1. tetragonal Th2Mn2Ge2C (P4_2/nmc, no. 137): r2SCAN heat of formation -0.4 eV/atom
2. tetragonal bismuth antimonate (P-4m2, no. 115): r2SCAN calculated energy gap 0.0 eV
3. 1T-hafnium diselenide, 2D sheet, thickness of 3 layers: PBE+D3(BJ) cleaving energy 0.5 J m⁻²
4. rhombohedral CoC4N3 (R-3c, no. 167): r2SCAN density 2.86 g/cc, formation energy ΔEcp relative to the most competing phases 585 meV atom⁻¹, cohesive energy 5.61 eV/atom
5. SmHg (Pm-3m): PBE (remark: 4f moments left out) maximum local magnetic moment 0.17 Bohr magnetons, saturation magnetic polarisation Js 0.08 T, absolute spin polarisation at the Fermi level 50 %, energy of the lowest non-ferromagnetic order relative to the ferromagnetic state 10 meV per magnetic atom
6. tetragonal CsBi (P4_122, no. 91): PBE average volume per atom 72 Å³ per atom
7. Th2HfTe6 (P-31m): HSE06 calculated lowest direct bandgap 1.64 eV
8. trigonal Ge3SbTe4I (P3m1, no. 156), gap: own, wavelength: 589, thickness: 500: r2SCAN+rVV10 with independent particles and r2SCAN+rVV10's gap independent-particle electronic dielectric constant 36.70
9. tetragonal La2InTe4 (I-42d, no. 122): r2SCAN+rVV10 density 6.61 g/cc, formation energy ΔEcp relative to the most competing phases 108 meV atom⁻¹, cohesive energy 4.38 eV/atom, total DOS at the Fermi energy 0.28 per eV per atom
10. hexagonal U5Ga3N (P6_3/mcm, no. 193): r2SCAN average volume per atom 21 Å³ per atom
11. monoclinic Rb2BaHfO4 (P2/c, no. 13): HSE06 calculated energy gap 4.4 eV
12. trigonal KAlTiO4 (P31c, no. 159): r2SCAN heat of formation -3.1 eV/atom
13. trigonal LiSbTe2 (P-3m1, no. 164), (11-20) surface plane, 4.3 Å slab: PBE γ_surf 0.2 J m⁻²
14. tetragonal Li2Cu3Al (P4/mmm, no. 123): r2SCAN heat of formation -0.1 eV/atom
15. monoclinic SrTaBO5 (C2/c, no. 15): HSE06 calculated lowest direct bandgap 4.75 eV, density 6.41 g/cc, formation energy ΔEcp relative to the most competing phases 145 meV atom⁻¹
16. PdF2 (Im-3m): r2SCAN density 4.76 g/cc, formation energy ΔEcp relative to the most competing phases 143 meV atom⁻¹, cohesive energy 3.22 eV/atom [lab value: PdF2 (phase not stated): cohesive energy 3.46 eV per atom (heats of formation); PdF2 (tetragonal, P42/mnm): density 5.76 g/cm³ (298 K)]